Calculated properties

r2SCAN gives CaCu$_{2}$Zn$_{10}$ [Fmmm] a DOS at the Fermi level of 0.36 per eV per atom. r2SCAN predicts that Hf$_{4}$MnPd$_{15}$ [P4/mmm] has a PDOS(E$_{F}$) of hafnium 5d orbitals per eV per atom of Hf of 0.19, a PDOS(E$_{F}$) of manganese 3d orbitals per eV per atom of Mn of 0.15 and a PDOS(E$_{F}$) of palladium 4d orbitals per eV per atom of Pd of 0.064.